Calculated properties

Calculations on V3BeN (Cmcm, orthorhombic) (spin-orbit: if heavy) with isotropic Eliashberg theory in r2SCAN yield a r2SCAN-based isotropic Migdal–Eliashberg critical temperature corrected for spin-orbit interaction where applicable of 0.5 K. Calculations on ZrTiOs2 (Fm-3m, cubic) (spin-orbit: if heavy) with Eliashberg theory (on r2SCAN's linear response, with PBEsol's spin-orbit correction) yield a r2SCAN-based isotropic Migdal–Eliashberg critical temperature corrected for spin-orbit interaction where applicable of 0.0 K, an anisotropic Eliashberg Tc (r2SCAN, with any spin-orbit correction) of 0.0 K, an EPC constant λ (r2SCAN, SOC-corrected where applicable) of 0.08, an ω_log (r2SCAN, with any SOC correction) of 21.5 meV, a Sommerfeld coefficient γ (r2SCAN, SOC-corrected where applicable) of 1.28 mJ/(mol K²) and a λ × mean-squared phonon energy of 46 meV². With Eliashberg theory (on r2SCAN's linear response, with PBEsol's spin-orbit correction), we obtain for Y2Ir3Si (R-3m) (spin-orbit: if heavy) a r2SCAN-based isotropic Migdal–Eliashberg critical temperature corrected for spin-orbit interaction where applicable of 3.6 K, an anisotropic Eliashberg Tc (r2SCAN, with any spin-orbit correction) of 3.9 K, a λ of 0.68, an ω_log (r2SCAN, with any SOC correction) of 13.6 meV, a Sommerfeld coefficient γ (r2SCAN, SOC-corrected where applicable) of 15.28 mJ/(mol K²) and a defect-free London length λL calculated with r2SCAN, including the spin-orbit correction if any of 67 nm. With isotropic Eliashberg theory in r2SCAN, we obtain for CrRu5B12 (P-62m, hexagonal) (spin-orbit: if heavy) a r2SCAN-based isotropic Migdal–Eliashberg critical temperature corrected for spin-orbit interaction where applicable of 0.0 K.